Computed values

## Mg2CrSbO6 [P21/m]
r2SCAN+U results
average Bader volume of Mg: 4.9 Å^3
average Bader volume of Cr: 7.7 Å^3
average Bader volume of Sb: 8.7 Å^3
average Bader volume of O: 12.6 Å^3

## tetragonal CuCoHf₄ [P4/mmm]
r2SCAN results
magnetic moment per atom: 0.2 μB per atom